First-principles data

Free carriers (electrons) in KTbGeS4 (space group P21, monoclinic) was studied in DFT-HSE06, where its Seebeck coefficient α for a doping density of 1e+18/cm³ at 600 K equals -664 μV/K, its Seebeck coefficient α for a doping density of 1e+19/cm³ at 600 K equals -466 μV/K, its Seebeck coefficient α for a doping density of 1e+20/cm³ at 600 K equals -272 μV/K and its Seebeck coefficient α for a doping density of 1e+21/cm³ at 600 K equals -92 μV/K.
Within DFT-r2SCAN, Zn0.46Sn0.35Mg0.19O1.35 glass (remark: a learned potential made the glass) is found to have a dielectric constant κ (static) of 13.960.
Mn6Co5Ga (space group Cm) was studied in DFT-r2SCAN, where its mass density equals 8.05 g/cc, its E_hull (compound itself excluded from the hull) equals 37 meV/atom, its energy of cohesion equals 4.00 eV/atom and its N(EF) equals 0.41 per eV per atom.
Al on Ga's site next to a vacancy of Zn in InGaZnO4 (space group P2/m) (an ordered alloy) was studied in DFT-HSE06 (remark: Al_Ga–v_Zn can rearrange into a lower defect), where its metastable E(-/2-) - E_VBM equals 1.09 eV and its metastable E_CBM - E(-/2-) equals 1.89 eV.
TaOI3 (space group P63/mcm) was studied in r2SCAN+rVV10, where its net spin moment equals 0.00 μ_B/atom.
Within DFT-HSE06, Cs3Sc2CrTe6 (space group C2/m, monoclinic) is found to have a calculated bandgap of 1.14 eV.
Within DFT-r2SCAN, Nb4InGaC2 (space group P-6m2) is found to have an electron-phonon resistivity at 300 K of 28.0 μΩ-cm.
AuP (121) (space group Imma, orthorhombic) was studied in the study of adsorption in HSE06+D4 (starting from r2SCAN's structures), where its O adsorption energy (HSE06+D4) equals 0.87 eV, its S adsorption energy (HSE06+D4) equals -0.18 eV and its difference in adsorption energies ΔE_ads(O) − ΔE_ads(S) from D4-corrected HSE06 equals 1.054 eV.
Within r2SCAN+rVV10, Tl4BiBr7 (space group C2/m, monoclinic) is found to have a convex hull distance ΔE_hull of 65 meV/atom, an energy of cohesion of 2.73 eV/atom, a mass density of 6.38 g/cc and a formation energy E_f calculated with spin–orbit coupling (SOC) of -0.784 eV/atom.
Within DFT-r2SCAN, KAm2NbO6 (space group C2/m, monoclinic) is found to have a principal component of the electric field gradient at the potassium site of 2.30 ×10²¹ V/m², an electric field gradient asymmetry η at the potassium nucleus of 0.52, a magnitude of e²qQ/h at the K site of 3.35 MHz, a highest zero-field quadrupole resonance frequency of the K nuclei of 1.75 MHz, a principal component of the electric field gradient at the niobium site of 8.61 ×10²¹ V/m² and an electric field gradient asymmetry η at the niobium nucleus of 0.01.
Fe3WO6 (space group R-3, rhombohedral) was studied in r2SCAN+U, where its rigidity modulus equals 40 GPa and its Young's modulus equals 110 GPa.
KCuHgS2 (space group P2/c, monoclinic) was studied in DFT-HSE06, where its calculated bandgap equals 2.48 eV.
Within DFT-PBEsol, ZrWC (space group P-62m, hexagonal) is found to have an elastic stiffness constant C33 of 463.2 GPa, an elastic stiffness constant C44 of 170.6 GPa, an isotropic Poisson ratio (VRH) of 0.302, a polycrystalline longitudinal elastic wave velocity vl of 5.814 km/s, a transverse acoustic velocity vT in polycrystalline form of 3.094 km/s and a θD^el of 435.9 K.
the GaAs1−xPx (x = 0.0625)–In0.25Ga0.75As0.4375P0.5625 heterointerface grown on GaAs(001) was studied in HSE06+SOC, where its conduction-band offset (In0.25Ga0.75As0.4375P0.5625 minus GaAs0.9375P0.0625) equals 0.046 eV, its valence-band offset (GaAs0.9375P0.0625 minus In0.25Ga0.75As0.4375P0.5625) equals 0.198 eV, its calculated band gap of GaAs0.9375P0.0625 equals 1.354 eV and its calculated band gap of In0.25Ga0.75As0.4375P0.5625 equals 1.598 eV.
Within HSE06+SOC, the CdTe–Hg0.5Cd0.5Se0.0625Te0.9375 heterointerface grown on CdTe(110) is found to have a conduction-band offset (Hg0.5Cd0.5Se0.0625Te0.9375 minus CdTe) of -0.661 eV, a valence-band offset (CdTe minus Hg0.5Cd0.5Se0.0625Te0.9375) of -0.228 eV, a calculated band gap of CdTe of 1.266 eV and a calculated band gap of Hg0.5Cd0.5Se0.0625Te0.9375 of 0.377 eV.
Within DFT-r2SCAN, LuIrSn (space group P-62m, hexagonal) is found to have an absorption cross section per unit volume of a small sphere in water from 400 to 700 nm of 11 μm²/μm³ and an absorption cross section per unit volume of a small sphere in water from 700 to 1350 nm of 8.0 μm²/μm³.